Computed values

DFT (r2SCAN) run on Pd2In in No. 62 finished: volume = 16.5 Å³/atom
DFT-PBEsol run on K2Nd2Sb2O in No. 139 finished: volume = 30.8 Å³/atom
MACE-MPA-0 (machine-learned potential) run on CaAg6Sn2 in P4/mmm finished: volume = 22.1 Å³/atom
r2SCAN+U run on Ca2FeIrO6 in No. 12 finished: volume = 11.5 Å³/atom